Computed values

Task: estimate the rev-vdW-DF2 result for HfS5 (Cmcm).
Answer: unit cell volume (24 atoms) 522.7 Å³

Q: What does PET-MAD-S 1.6+D3(BJ) (machine-learned potential) give for CsHg2TlTe3Se (P1)?
A: The unit cell volume is 311.4 Å³ and the number of atoms in the cell is 8.

Task: estimate the DFT-HSE06 result for TiNbO4 (I-4m2).
Answer: unit cell volume 149.3 Å³ and number of atoms in the cell 12

Q: What does DFT-PBEsol give for YGaO3 (Pcca)?
A: The unit cell volume (Z = 4) is 248.9 Å³.